Task: estimate the PET-OMat-S (machine-learned potential) result for Zn₅Al₂S₈ (space group I4̄m2).
Answer: unit cell volume 618.1 Å³ and number of atoms in the cell 30

Task: estimate the SG4 result for B₁₀N₈AsP (space group C222).
Answer: unit cell volume (Z = 2) 277.6 Å³

Task: estimate the PBEsol result for ZrCoGe (space group P4/nmm).
Answer: unit cell volume (6 atoms) 91.48 Å³

Q: What does HSE06 give for Ge₃Si₂ (space group I4₁/amd)?
A: The unit cell volume is 433.3 Å³, the number of atoms in the cell is 20 and the volume per atom is 21.66 Å³.

Q: What does GFN1-xTB (tight binding) give for CSi₃ (space group Fmm2) (remark: doubtful: it relaxed to a cell whose proportions differ from the given one's by over 8%)?
A: The unit cell volume (16 atoms) is 267.8 Å³.

Task: estimate the PBE result for TiTaN (space group P3m1).
Answer: unit cell volume 38.93 Å³ and number of formula units Z 1

Task: estimate the SevenNet-0+D3(BJ) (machine-learned potential) result for Be₂ZnCd₃S₆ (space group P1).
Answer: unit cell volume (12 atoms) 238.4 Å³

Task: estimate the r2SCAN result for BiSbO2Se (space group Cmmm).
Answer: unit cell volume (Z = 4) 357.2 Å³ and volume per atom 17.86 Å³

Task: estimate the PBEsol result for LiAgSb₂O₆ (space group R32).
Answer: unit cell volume (hexagonal axes) 340.7 Å³ and number of atoms in the cell 30

Task: estimate the r2SCAN+U result for Bi₂MnO₆ (space group P3̄1c).
Answer: unit cell volume 238.7 Å³ and number of atoms in the cell 18

Task: estimate the r2SCAN+SOC result for LaPdZnGe₂ (space group I4̄m2).
Answer: unit cell volume (10 atoms) 193.4 Å³

Q: What does PBEsol give for ZnHgSSe (space group R3m)?
A: The unit cell volume (hexagonal axes) is 286.6 Å³, the number of atoms in the cell is 12 and the volume per atom is 23.88 Å³.

Q: What does SevenNet-0 (machine-learned potential) give for CrN (space group I4/mmm)?
A: The unit cell volume (4 atoms) is 35.92 Å³ and the volume per atom is 8.981 Å³.

Task: estimate the r2SCAN+rVV10 result for VTeS (space group R3̄m).
Answer: unit cell volume (hexagonal axes) 401.6 Å³ and number of atoms in the cell 18

Task: estimate the HSE06 result for RaCd2As2 (space group P-3m1).
Answer: unit cell volume 143.8 Å³, number of formula units Z 1 and volume per atom 28.76 Å³

Q: What does r2SCAN give for CrPdAs (space group Pnma)?
A: The unit cell volume (Z = 4) is 186.4 Å³.